Simulation summary

Task: estimate the r2SCAN+SOC result for electrons in tetragonal Sr5Sb3F (space group I4/mcm) (remark: The undoped crystal's own electrons and holes change the coefficient by 10 μV/K or more up to 10¹⁸ per cm³ at 900 K, and the second set's often at heavier doping and lower temperature too. Those values hang on the gap, and on giving electrons and holes the same relaxation time. r2SCAN usually makes a gap too narrow. HSE06 gives these bands a gap of 0.99 eV).
Answer: largest ratio of power factor to scattering time at 300 K with a thermopower of at least 100 μV/K in magnitude 8.8 ×10¹⁰ W/(m K² s)

Task: estimate the r2SCAN+SOC result for electrons in clinopyroxene zinc metasilicate.
Answer: (S²σ/τ)_max at T = 300 K 2.7 ×10¹⁰ W/(m K² s), (S²σ/τ)_max at T = 600 K 7.6 ×10¹⁰ W/(m K² s) and (S²σ/τ)_max at T = 900 K 14 ×10¹⁰ W/(m K² s)

Task: estimate the HSE06+SOC result for holes in monoclinic Sr2Ca3Sb4 (space group P21/c).
Answer: largest ratio of power factor to scattering time at 300 K with a thermopower of at least 100 μV/K in magnitude 8.1 ×10¹⁰ W/(m K² s)

Q: What does r2SCAN+SOC give for holes in monoclinic yttrium(III) nitrate (space group P21/c) (remark: The holes are so heavy that they may hop rather than move in bands, which the calculation assumes)?
A: The (S²σ/τ)_max at T = 300 K is 5.4 ×10¹⁰ W/(m K² s), the (S²σ/τ)_max at T = 600 K is 5.9 ×10¹⁰ W/(m K² s) and the (S²σ/τ)_max at T = 900 K is 5.5 ×10¹⁰ W/(m K² s).

Q: What does HSE06+SOC give for holes in monoclinic Ag2Al2SeS3 (space group C2)?
A: The (S²σ/τ)_max at T = 300 K is 27 ×10¹⁰ W/(m K² s), the (S²σ/τ)_max at T = 600 K is 35 ×10¹⁰ W/(m K² s) and the (S²σ/τ)_max at T = 900 K is 35 ×10¹⁰ W/(m K² s).

Task: estimate the HSE06+SOC result for electrons in monoclinic InTa(PO4)2 (space group C2/m).
Answer: (S²σ/τ)_max at T = 300 K 11 ×10¹⁰ W/(m K² s), (S²σ/τ)_max at T = 600 K 21 ×10¹⁰ W/(m K² s) and (S²σ/τ)_max at T = 900 K 25 ×10¹⁰ W/(m K² s)

Task: estimate the DFT-HSE06 result for electrons in TmAl3(BO3)4 (space group R32).
Answer: (S²σ/τ)_max at T = 300 K 12 ×10¹⁰ W/(m K² s), (S²σ/τ)_max at T = 600 K 20 ×10¹⁰ W/(m K² s) and (S²σ/τ)_max at T = 900 K 21 ×10¹⁰ W/(m K² s)

Q: What does r2SCAN+SOC give for electrons in monoclinic Pd3Bi2S2 (space group C2/m) (remark: The undoped crystal's own electrons and holes change the coefficient by 10 μV/K or more up to 10²¹ per cm³ at 300 K, up to 10²¹ at 600 K and up to 10²¹ at 900 K, and the second set's often at heavier doping and lower temperature too. Those values hang on the overlap, and on giving electrons and holes the same relaxation time. r2SCAN can close a real gap. HSE06 gives these bands no gap)?
A: The (S²σ/τ)_max at T = 300 K is 0.68 ×10¹⁰ W/(m K² s), the (S²σ/τ)_max at T = 600 K is 2.2 ×10¹⁰ W/(m K² s) and the (S²σ/τ)_max at T = 900 K is 3.7 ×10¹⁰ W/(m K² s).

Task: estimate the HSE06+SOC result for electrons in orthorhombic Rb2PtTe2 (space group Immm).
Answer: (S²σ/τ)_max at T = 300 K 21 ×10¹⁰ W/(m K² s), (S²σ/τ)_max at T = 600 K 45 ×10¹⁰ W/(m K² s) and (S²σ/τ)_max at T = 900 K 65 ×10¹⁰ W/(m K² s)

Q: What does HSE06+SOC give for holes in cubic YNiSb (space group F-43m)?
A: The largest ratio of power factor to scattering time at 300 K with a thermopower of at least 100 μV/K in magnitude is 4.9 ×10¹⁰ W/(m K² s) and the largest ratio of power factor to scattering time at 600 K with a thermopower of at least 100 μV/K in magnitude is 17 ×10¹⁰ W/(m K² s).

Task: estimate the r2SCAN+SOC result for electrons in tetragonal Ag2InAlTe4 (space group I-4).
Answer: (S²σ/τ)_max at T = 300 K 3.2 ×10¹⁰ W/(m K² s), (S²σ/τ)_max at T = 600 K 10 ×10¹⁰ W/(m K² s) and (S²σ/τ)_max at T = 900 K 18 ×10¹⁰ W/(m K² s)

Q: What does HSE06+SOC give for holes in tetragonal Pd5ZnSe (space group P4/mmm)?
A: The (S²σ/τ)_max at T = 300 K is 3.3 ×10¹⁰ W/(m K² s), the (S²σ/τ)_max at T = 600 K is 13 ×10¹⁰ W/(m K² s) and the (S²σ/τ)_max at T = 900 K is 28 ×10¹⁰ W/(m K² s).

Q: What does HSE06+SOC give for electrons in KBN2H6 (space group P21)?
A: The (S²σ/τ)_max at T = 300 K is 11 ×10¹⁰ W/(m K² s), the (S²σ/τ)_max at T = 600 K is 26 ×10¹⁰ W/(m K² s) and the (S²σ/τ)_max at T = 900 K is 40 ×10¹⁰ W/(m K² s).

Q: What does HSE06+SOC give for holes in monoclinic IrSbSe4 (space group C2/m)?
A: The (S²σ/τ)_max at T = 300 K is 6.4 ×10¹⁰ W/(m K² s), the (S²σ/τ)_max at T = 600 K is 19 ×10¹⁰ W/(m K² s) and the (S²σ/τ)_max at T = 900 K is 36 ×10¹⁰ W/(m K² s).

Q: What does r2SCAN+SOC give for electrons in monoclinic bismuth(III) telluride (space group C2/m) (remark: The undoped crystal's own electrons and holes change the coefficient by 10 μV/K or more up to 10¹⁹ per cm³ at 300 K, up to 10¹⁹ at 600 K and up to 10²⁰ at 900 K, and the second set's often at heavier doping and lower temperature too. Those values hang on the gap, and on giving electrons and holes the same relaxation time. r2SCAN usually makes a gap too narrow. HSE06 gives these bands a gap of 0.13 eV)?
A: The (S²σ/τ)_max at T = 300 K is 6.1 ×10¹⁰ W/(m K² s), the (S²σ/τ)_max at T = 600 K is 12 ×10¹⁰ W/(m K² s) and the (S²σ/τ)_max at T = 900 K is 16 ×10¹⁰ W/(m K² s).

Q: What does r2SCAN+SOC give for electrons in trigonal BaPtTeO6 (space group P312)?
A: The (S²σ/τ)_max at T = 300 K is 11 ×10¹⁰ W/(m K² s), the (S²σ/τ)_max at T = 600 K is 24 ×10¹⁰ W/(m K² s) and the (S²σ/τ)_max at T = 900 K is 30 ×10¹⁰ W/(m K² s).

Q: What does HSE06+SOC give for electrons in Sr2SnSbP (space group P21/m)?
A: The largest ratio of power factor to scattering time at 300 K with a thermopower of at least 100 μV/K in magnitude is 3.0 ×10¹⁰ W/(m K² s) and the largest ratio of power factor to scattering time at 600 K with a thermopower of at least 100 μV/K in magnitude is 10 ×10¹⁰ W/(m K² s).

Q: What does r2SCAN+SOC give for electrons in monoclinic yttrium oxide hydroxide?
A: The largest ratio of power factor to scattering time at 300 K with a thermopower of at least 100 μV/K in magnitude is 3.0 ×10¹⁰ W/(m K² s) and the largest ratio of power factor to scattering time at 600 K with a thermopower of at least 100 μV/K in magnitude is 9.3 ×10¹⁰ W/(m K² s).

Task: estimate the HSE06+SOC result for electrons in rhombohedral CaAg6F8 (space group R-3).
Answer: (S²σ/τ)_max at T = 300 K 3.1 ×10¹⁰ W/(m K² s), (S²σ/τ)_max at T = 600 K 8.6 ×10¹⁰ W/(m K² s) and (S²σ/τ)_max at T = 900 K 15 ×10¹⁰ W/(m K² s)

Task: estimate the r2SCAN+SOC result for electrons in SrZnAsF (space group P4/nmm) (remark: The undoped crystal's own electrons and holes change the coefficient by 10 μV/K or more up to 10¹⁸ per cm³ at 900 K, and the second set's often at heavier doping and lower temperature too. Those values hang on the gap, and on giving electrons and holes the same relaxation time. r2SCAN usually makes a gap too narrow. HSE06 gives these bands a gap of 1.42 eV).
Answer: (S²σ/τ)_max at T = 300 K 4.5 ×10¹⁰ W/(m K² s), (S²σ/τ)_max at T = 600 K 11 ×10¹⁰ W/(m K² s) and (S²σ/τ)_max at T = 900 K 17 ×10¹⁰ W/(m K² s)

Task: estimate the HSE06+SOC result for holes in monoclinic AgTeSe3 (space group C2/m).
Answer: (S²σ/τ)_max at T = 300 K 9.7 ×10¹⁰ W/(m K² s), (S²σ/τ)_max at T = 600 K 19 ×10¹⁰ W/(m K² s) and (S²σ/τ)_max at T = 900 K 21 ×10¹⁰ W/(m K² s)

Q: What does HSE06+SOC give for electrons in monoclinic C2H6BaN8O4 (space group C2/c)?
A: The (S²σ/τ)_max at T = 300 K is 9.8 ×10¹⁰ W/(m K² s), the (S²σ/τ)_max at T = 600 K is 13 ×10¹⁰ W/(m K² s) and the (S²σ/τ)_max at T = 900 K is 13 ×10¹⁰ W/(m K² s).

Task: estimate the HSE06+SOC result for holes in Lu2MgGe2 (space group P4/mbm).
Answer: (S²σ/τ)_max at T = 300 K 0.23 ×10¹⁰ W/(m K² s), (S²σ/τ)_max at T = 600 K 0.58 ×10¹⁰ W/(m K² s) and (S²σ/τ)_max at T = 900 K 0.91 ×10¹⁰ W/(m K² s)

Q: What does r2SCAN+SOC give for holes in rhombohedral CdPtF6 (space group R-3) (remark: The holes are so heavy that they may hop rather than move in bands, which the calculation assumes)?
A: The (S²σ/τ)_max at T = 300 K is 5.6 ×10¹⁰ W/(m K² s), the (S²σ/τ)_max at T = 600 K is 3.4 ×10¹⁰ W/(m K² s) and the (S²σ/τ)_max at T = 900 K is 2.4 ×10¹⁰ W/(m K² s).